tetragonal ZrGeSb in No. 129 by SevenNet-0 (machine-learned potential) -> volume of the conventional unit cell 128.4 Å³, number of formula units Z 2